{"formula": "calcium nickel oxide (Ca5Ni2O8)", "sg": "Immm", "xc": "r2SCAN+U", "cell volume V (Z = 2) [Å³]": 387.6}
{"formula": "ZnIn2S4 (indium zinc sulfide)", "sg": "Fmm2", "xc": "r2SCAN", "cell volume V (28 atoms) [Å³]": 679.4}
{"formula": "yttrium gallium nitride (YGaN2)", "sg": "R-3m", "xc": "PBEsol", "cell volume V (hexagonal axes) [Å³]": 141.6, "number of formula units Z": 3, "volume per atom [Å³]": 11.80}
{"formula": "intermetallic Pt2CdAl", "sg": "P4/mmm", "xc": "PBEsol+SOC", "cell volume V (4 atoms) [Å³]": 61.79}
{"formula": "ScOF (scandium oxide fluoride)", "sg": "F-43m", "xc": "PBEsol", "cell volume V (Z = 4) [Å³]": 126.8}
{"formula": "AlB2-type CrB2", "sg": "P6/mmm", "xc": "SevenNet-l3i5 (machine-learned potential)", "cell volume V (3 atoms) [Å³]": 23.00}
{"formula": "potassium calcium beryllium fluoride (KCaBe3F9)", "sg": "P-6c2", "xc": "r2SCAN0", "cell volume V (28 atoms) [Å³]": 392.6}
{"formula": "tantalum hafnium titanium silicide (Ta3HfTi4Si8)", "sg": "Pmm2", "xc": "PBE", "cell volume V [Å³]": 250.9, "number of formula units Z": 1}
{"formula": "intermetallic Ca9Cu7Ag2", "sg": "Pmmm", "xc": "r2SCAN", "cell volume V [Å³]": 478.8, "number of atoms in the cell": 18, "volume per atom [Å³]": 26.60}
{"formula": "Ba2V2O7", "sg": "P-1", "xc": "r2SCAN+U", "cell volume V (44 atoms) [Å³]": 721.6}
{"formula": "AgNaIn2Te4", "sg": "I-4", "xc": "PET-OMat-S+D3(BJ) (machine-learned potential)", "cell volume V [Å³]": 566.4, "number of atoms in the cell": 16}
{"formula": "BaCuSeF", "sg": "P4/nmm", "xc": "r2SCAN", "cell volume V (8 atoms) [Å³]": 163.4}
{"formula": "Bi4In3AlRb4H4", "sg": "P3m1", "xc": "PBEsol", "cell volume V [Å³]": 471.7, "number of formula units Z": 1}
{"formula": "intermetallic Re2MnOsIr4", "sg": "Pmma", "xc": "r2SCAN", "cell volume V [Å³]": 225.8, "number of atoms in the cell": 16}
{"formula": "intermetallic La3ZnGa2", "sg": "P4/mmm", "xc": "PET-MAD-S 1.6 (machine-learned potential)", "cell volume V (Z = 1) [Å³]": 160.2, "volume per atom [Å³]": 26.71}
{"formula": "iron nickel oxide (FeNiO2)", "sg": "Fd-3m", "xc": "PBE", "remark": "not the ground state", "cell volume V [Å³]": 625.9, "number of atoms in the cell": 64}